DFT results

r2SCAN+rVV10 predicts that triclinic C<sub>3</sub>H<sub>4</sub>BN<sub>2</sub>Cl<sub>3</sub> in P-1 has an average Bader volume of C of 10.1 Å^3, an average Bader volume of H of 4.8 Å^3, an average Bader volume of B of 2.2 Å^3, an average Bader volume of N of 13.0 Å^3 and an average Bader volume of Cl of 30.5 Å^3.

r2SCAN meta-GGA predicts that orthorhombic Sc<sub>3</sub>Ni<sub>3</sub>Ga in Cmcm has an average Bader volume of Sc of 11.6 Å^3, an average Bader volume of Ni of 19.5 Å^3 and an average Bader volume of Ga of 18.7 Å^3.

r2SCAN+rVV10 gives B1 terbium monoantimonide an average Bader volume of Tb of 18.6 Å^3 and an average Bader volume of Sb of 40.5 Å^3.

r2SCAN+rVV10 predicts that monoclinic K<sub>3</sub>Ac<sub>2</sub>NpSe<sub>6</sub> in C2/m has an average Bader volume of K of 22.0 Å^3, an average Bader volume of Ac of 26.0 Å^3, an average Bader volume of Np of 22.9 Å^3 and an average Bader volume of Se of 42.1 Å^3.